Co12Fe4Y4B3C in P-6m2 | r2SCAN meta-GGA | volume of the unit cell (Z = 1) 299.5 Å³
Nb2LiKO6 in C2 | DFT (PBEsol) | unit-cell volume (20 atoms) 275.3 Å³ | volume per atom 13.77 Å³
Al72HgLa23 in P-6m2 | DFT (PBEsol) | conventional cell volume (96 atoms) 2070 Å³
In2TeS in P4/mmm | PET-OMAD-S (machine-learned potential) | unit-cell volume (4 atoms) 102.7 Å³
BeSrSi in P-6m2 | r2SCAN+rVV10 | conventional cell volume 64.29 Å³ | number of formula units Z 1
SnPb2SiO8 in Cmmm | SG4 | volume of the conventional unit cell (24 atoms) 286.2 Å³
In2CuAg3 in Pm | r2SCAN meta-GGA | unit cell volume 107.6 Å³ | number of formula units Z 1 | volume per atom 17.93 Å³
NiTi in P4/nmm | HISS | unit-cell volume (4 atoms) 53.50 Å³ | volume per atom 13.38 Å³
Cu2SrO4 in I4_1/a | SevenNet-0 (machine-learned potential) | unit cell volume (Z = 4) 348.0 Å³
Pt2InGa in P-6m2 | r2SCAN meta-GGA | cell volume (4 atoms) 74.60 Å³
eitelite Na2MgC2O6 | revPBE | volume of the conventional unit cell (hexagonal axes, Z = 3) 377.5 Å³
Y8As3I8 in P2/m | r2SCAN+rVV10 | unit cell volume 620.9 Å³ | number of atoms in the cell 19
Mg2VO4 in C2/m | DFT (PBEsol) | cell volume (14 atoms) 158.7 Å³
In7PAs6 in R3m | DFT (PBEsol) | unit-cell volume (hexagonal axes, Z = 3) 1169 Å³ | volume per atom 27.84 Å³
Bi3Zr4Ti4Sb in Amm2 | PET-OMat-S (machine-learned potential) | cell volume V (24 atoms) 536.6 Å³ | volume per atom 22.36 Å³
NbTa3O8F4 in Pmm2 | HSE06 hybrid DFT | conventional cell volume 241.9 Å³ | number of formula units Z 1 | volume per atom 15.12 Å³
orthorhombic perovskite PbBaO3 | PET-OMat-S+D3(BJ) (machine-learned potential) | unit cell volume 322.7 Å³ | number of formula units Z 4
Pt7Pb in Fm-3m | DFT (PBEsol) | unit cell volume 508.9 Å³ | number of formula units Z 4 | volume per atom 15.90 Å³
GaZnAgSr in Cm | vdW-DF2 | unit cell volume (8 atoms) 212.7 Å³ | volume per atom 26.59 Å³
Al2MgS4 in Fd-3m | r2SCAN meta-GGA | volume of the unit cell (Z = 8) 1056 Å³
MgZnSn4O10 in Amm2 | DFT (PBE) | volume of the conventional unit cell 433.6 Å³ | number of formula units Z 2
Mn2V2O7 in C2/m | MACE-MPA-0 (machine-learned potential) | unit cell volume 297.2 Å³ | number of formula units Z 2
GdC4 in Immm | r2SCAN meta-GGA | cell volume (20 atoms) 247.0 Å³
wurtzite AlP in P6_3mc | SCAN | conventional cell volume 81.90 Å³ | number of atoms in the cell 4 | volume per atom 20.47 Å³